Simulation summary

[DFT-r2SCAN] Sc4NiBi2 in I4/mcm: fraction of incident sunlight absorbed by an opaque specimen = 50 %, fraction of daylight transmitted by a 10-nm-thick film = 32 %, hyperbolic window width = 0.00 eV, avg. Im ε_inter for λ from 800 to 2500 nm = 28
[r²SCAN+rVV10] monoclinic Zn2Ba3Sb4 in C2/m: fraction of incident sunlight absorbed by an opaque specimen = 63 %, fraction of daylight transmitted by a 10-nm-thick film = 29 %, hyperbolic window width = 0.13 eV, avg. Im ε_inter for λ from 800 to 2500 nm = 2.2
[DFT-r2SCAN] tetragonal Al2GaV in I-4m2: fraction of incident sunlight absorbed by an opaque specimen = 48 %, fraction of daylight transmitted by a 10-nm-thick film = 17 %, hyperbolic window width = 0.00 eV, avg. Im ε_inter for λ from 800 to 2500 nm = 17